Formula & Space group & Case & Theory & Remark & Result \\
\hline
hexagonal SrAgSn & P$\bar{6}$2m & - & PET-MAD-S 1.6 (machine-learned potential) & - & bulk modulus 43 GPa \\
triclinic C$_7$H$_9$N$_2$NaO$_6$ & P$\bar{1}$ & - & r2SCAN+rVV10 & - & 45 component of the elastic stiffness tensor in Voigt notation 1.8 GPa; 46 component of the elastic stiffness tensor in Voigt notation 0.1 GPa; 56 component of the elastic stiffness tensor in Voigt notation 0.2 GPa \\
erythrite (Co$_3$(AsO$_4$)$_2$·8H$_2$O) & - & - & r2SCAN+U+rVV10 & - & nearest-neighbour H–O distance 0.98 Å; nearest-neighbour As–O distance 1.69 Å; nearest-neighbour Co–O distance 2.02 Å \\
Ti12Zn3Sb & Pmmm & - & DFT (r2SCAN) & - & N(E$_F$) with SOC 0.73 per eV per atom \\
LiHgBr3 & C2/m & +1% biaxial strain in the (001) plane, other dimensions held & sX-LDA & - & calculated energy gap 2.73 eV \\
RbLi₂F₃ & No. 139 & - & DFT (r2SCAN) & - & EFG V$_{zz}$ (Rb) 7.17 ×10²¹ V/m²; Rb quadrupolar asymmetry parameter η$_Q$ 0.00; Rb quadrupolar coupling constant C$_Q$ (absolute value) 23.1 MHz; max. NQR freq. (Rb) 11.6 MHz; EFG V$_{zz}$ (Li) 0.07 ×10²¹ V/m²; Li quadrupolar asymmetry parameter η$_Q$ 0.00 \\
monoclinic K$_3$Ce$_2$AcSe$_6$ & C2/m & - & r2SCAN+rVV10 & - & effective electron mass in the a direction 18 mₑ; effective electron mass in the b direction 18 mₑ \\
rhombohedral Bi$_6$TeO$_{12}$ & R$\bar{3}$ & - & DFT (PBEsol) & - & conduction-band effective mass 0.98 mₑ \\
SrAg6Sb2 & P4/mmm & - & DFT (r2SCAN) & - & N(E$_F$) with SOC 0.31 per eV per atom \\
rhombohedral In$_5$N$_4$P & R3m & uniaxial strain ∥ [0001]: -1.5% & r2SCAN+D4 & - & density of states within about 0.2 eV of the Fermi energy 0.065 states/eV per atom; E$_{strain}$ 2.256 meV atom⁻¹; uniaxial stress (tension positive) -2.711 GPa \\
Hf3ZrN4 & Pmmm & - & r2SCAN+rVV10 & - & E$_f$ -1.99 eV/atom \\
hexagonal Hf$_3$Zr$_3$GaBi$_2$ & P$\bar{6}$2m & neutral Bi monovacancy, relative to the pure elements, supercell of 27 atoms & DFT (r2SCAN) & - & defect formation enthalpy ΔH$_f$ 4.05 eV \\
tetragonal Cu$_4$SiP$_8$ & I4$_1$/a & C on the P site, at (0.15, 0.48, 0.1), Wyckoff 16f & r2SCAN with HSE06 band edges & - & number of unpaired spins in charge state 0 1; number of unpaired spins in charge state -1 0.00 \\
DyMoC2 & Pnma & - & DFT (r2SCAN) & - & average QTAIM charge of Dy 1.73 e; average QTAIM charge of Mo 1.42 e; average QTAIM charge of C -1.58 e \\
monoclinic YTi$_2$TaO$_8$ & C2/m & - & DFT (r2SCAN) & has imaginary modes & wavenumber of the most imaginary phonon mode -83 cm⁻¹; highest phonon frequency ω$_{max}$ 856 cm⁻¹ \\
orthorhombic Na$_3$MnAs$_2$ & Ibam & - & hybrid DFT (HSE06) & - & calculated energy gap 0.00 eV \\
orthorhombic Sn$_3$SeS$_2$ & Immm & - & r2SCAN+rVV10 & - & Sn 5s PDOS at E$_F$ (states/eV/Sn atom) 0.004; Sn 5p PDOS at E$_F$ (states/eV/Sn atom) 0.016; Se 4p PDOS at E$_F$ (states/eV/Se atom) 0.007; S 3p PDOS at E$_F$ (states/eV/S atom) 0.005 \\
tetragonal MoPd$_{12}$Sn$_3$ & P4/mmm & - & DFT (r2SCAN) & - & Mo 4d PDOS at E$_F$ (states/eV/Mo atom) 1.52; Pd 4d PDOS at E$_F$ (states/eV/Pd atom) 0.19; Sn 5s PDOS at E$_F$ (states/eV/Sn atom) 0.025; Sn 5p PDOS at E$_F$ (states/eV/Sn atom) 0.29 \\
tetragonal NbV$_4$Ni$_4$P$_4$ & I4/m & - & DFT (r2SCAN) & - & d ln μ/d ln V of the magnetic moment μ 19.6; bulk modulus under hydrostatic loading 210 GPa \\
Y12InAl7 & I4/mcm & - & DFT (r2SCAN) & - & bulk modulus 59 GPa \\
tetragonal CuFeCrO$_4$ & P4$_1$22 & - & r2SCAN+U & - & m*$_{DOS}$ (electrons) 0.92 mₑ; effective density of states for electrons at T = 300 K 2.2e+19 cm⁻³; energy distance to the next-lowest conduction band with the same spin orientation 0.03 eV; spin splitting between the conduction band edges 1.02 eV; effective mass (holes) 8.7 mₑ; m$_{dh}$* 4.9 mₑ \\
tetragonal zinc tin diphosphide & P$\bar{4}$m2 & conduction-band electrons & HSE06+SOC & - & Seebeck coefficient (1e+18 cm⁻³ doping, 900 K) -520 μV/K; Seebeck coefficient (1e+19 cm⁻³ doping, 900 K) -326 μV/K; Seebeck coefficient (1e+20 cm⁻³ doping, 900 K) -157 μV/K \\
cubic ZnRh$_2$Te$_4$ & Fd$\bar{3}$m & for T = 300 K & r2SCAN+rVV10 & - & wavenumber below which vibrational modes carry 50% of the heat current 36 cm⁻¹; wavenumber below which vibrational modes carry 90% of the heat current 95 cm⁻¹ \\
trigonal GaTiN$_2$ & P3m1 & - & DFT (r2SCAN) & - & volume 10.9 Å3/atom \\
trigonal RbNaCdSe$_2$ & P3m1 & - & r2SCAN+rVV10 & - & EFG V$_{zz}$ (Rb) -2.63 ×10²¹ V/m²; Rb quadrupolar asymmetry parameter η$_Q$ 0.00; Rb quadrupolar coupling constant C$_Q$ (absolute value) 8.48 MHz; max. NQR freq. (Rb) 4.24 MHz; EFG V$_{zz}$ (Na) 1.02 ×10²¹ V/m²; Na quadrupolar asymmetry parameter η$_Q$ 0.00 \\
Sr2YRuO6 & P21/c & - & hybrid DFT (HSE06) & - & calculated energy gap 2.39 eV \\
RbTl2VF6 & P21/c & - & r2SCAN+U & - & magnetic moment on the vanadium atom 1.53 Bohr magnetons \\
F-43m GaAs(110) on Fm-3m CaSe(100), fit 2 & - & - & r2SCAN+rVV10 with HSE06 band edges & - & valence band offset E$_v$(GaAs) − E$_v$(CaSe) 1.07 eV; conduction band offset E$_c$(GaAs) − E$_c$(CaSe) -0.469 eV \\
monoclinic BaZn$_2$(AsO$_4$)$_2$ & P2$_1$/c & antisite Ba on the Zn sublattice, Wyckoff position 4e at (0.43, 0.08, 0.72) & r2SCAN with HSE06 band edges & further charges may be stable & (+/0) charge transition level above the VBM 1.18 eV; (+/0) charge transition level below the CBM 4.02 eV \\
triclinic Rb$_3$Li$_4$TlCo$_6$W$_4$O$_{22}$ & P1 & - & r2SCAN+U & - & G 15 GPa; E-modulus 40 GPa \\
orthorhombic Ba$_4$AgZn$_3$ & Pmm2 & neutral Ba monovacancy (next to 7 Zn), periodic cell with 32 atoms & WC & - & density of states within about 0.4 eV of the Fermi energy 0.856 states/eV per atom \\
hexagonal Mg$_3$Ga$_4$Ge$_2$ & P$\bar{6}$2m & - & DFT (r2SCAN) & - & interband contribution to ε$_2$ at 0.5 eV 71; interband contribution to ε$_2$ at 0.75 eV 28; interband contribution to ε$_2$ at 1 eV 31; interband contribution to ε$_2$ at 1.25 eV 31; interband contribution to ε$_2$ at 1.5 eV 41; interband contribution to ε$_2$ at 2 eV 47 \\